Simulation summary

According to PBE+D3(BJ), trigonal tungsten hafnium sulfide (WHfS4) (P-3m1) has a volume of the unit cell of 231.5 Å³ and a number of formula units Z of 2.

According to r²SCAN, orthorhombic strontium beryllium arsenide (Sr2BeAs2) (Cmc21) has a volume of the unit cell (20 atoms) of 533.5 Å³.

According to RPBE, A15 Ti3Ir (Pm-3n) has a volume of the unit cell of 129.0 Å³ and a number of formula units Z of 2.

At the r²SCAN level, tetragonal CuLi2SbS4 (I-42m) shows a volume of the unit cell (Z = 2) of 330.1 Å³.

At the r²SCAN level, cubic intermetallic IrRh3 (Pm-3m) shows a volume of the unit cell (Z = 1) of 55.33 Å³.

According to r2SCAN+U, trigonal aluminum vanadium oxide (Al2VO4) (P-3m1) has a volume of the unit cell of 405.3 Å³ and a number of atoms in the cell of 42.

According to r2SCAN+rVV10, Hf2TaSe3Te3 (P3m1) has a volume of the unit cell of 240.8 Å³ and a number of atoms in the cell of 9.

At the PBEsol level, Co2NiGa3 (P-3m1) shows a volume of the unit cell of 139.5 Å³, a number of formula units Z of 2 and a volume per atom of 11.62 Å³.

According to HSE06, tetragonal ytterbium silver platinum antimonide (Yb2AgPtSb2) (P-4m2) has a volume of the unit cell (6 atoms) of 151.6 Å³.

According to rigid-ion Morse (force field), orthorhombic ZrSiO4 (Fmmm) (remark: doubtful: it relaxed to a cell whose proportions differ from the given one's by over 8%) has a volume of the unit cell of 1205 Å³ and a number of formula units Z of 8.

At the r2SCAN+rVV10 level, rhombohedral TiRb2Sb2S6 (R-3) shows a volume of the unit cell (hexagonal axes) of 904.2 Å³ and a number of formula units Z of 3.

At the PET-OMat-S (machine-learned potential) level, tetragonal intermetallic Gd2Pd2Pb (P4/mbm) shows a volume of the unit cell of 234.6 Å³ and a number of formula units Z of 2.

According to PBE+U, monoclinic gold chromium fluoride (AuCrF4) (P21/m) has a volume of the unit cell (Z = 2) of 190.1 Å³.

According to GFN1-xTB (tight binding), InAl4P2As3 (Imm2) has a volume of the unit cell of 446.7 Å³ and a number of formula units Z of 2.

At the PBEsol level, orthorhombic GeHf2O6 (C222) shows a volume of the unit cell of 390.3 Å³ and a number of atoms in the cell of 18.

According to r2SCAN+rVV10, Ca2Zn5Ge (Cmcm) has a volume of the unit cell of 606.1 Å³, a number of formula units Z of 4 and a volume per atom of 18.94 Å³.

At the r²SCAN level, Ag8CuF6 (P-1) shows a volume of the unit cell (Z = 1) of 216.0 Å³.

At the r2SCAN+rVV10 level, tetragonal intermetallic FePt3 (I4/mmm) shows a volume of the unit cell of 116.3 Å³ and a number of atoms in the cell of 8.

At the r²SCAN level, tetragonal copper magnesium aluminum selenide (CuMg2AlSe4) (I-4) shows a volume of the unit cell (16 atoms) of 382.1 Å³.

According to GFN1-xTB (tight binding), rhombohedral SiGe7 (R3) has a volume of the unit cell (hexagonal axes) of 533.3 Å³, a number of atoms in the cell of 24 and a volume per atom of 22.22 Å³.

At the LDA level, monoclinic intermetallic FeCo2Ni3 (P2/m) shows a volume of the unit cell (Z = 1) of 60.94 Å³ and a volume per atom of 10.16 Å³.

At the HSE06 level, trigonal SnCsPBr6 (P312) shows a volume of the unit cell of 370.0 Å³, a number of atoms in the cell of 9 and a volume per atom of 41.12 Å³.

At the TM level, cubic intermetallic ScCuPb (F-43m) shows a volume of the unit cell of 244.5 Å³, a number of formula units Z of 4 and a volume per atom of 20.37 Å³.

At the SCAN level, cubic cesium potassium nickel fluoride (CsKNiF6) (F-43m) shows a volume of the unit cell (Z = 4) of 598.5 Å³ and a volume per atom of 16.63 Å³.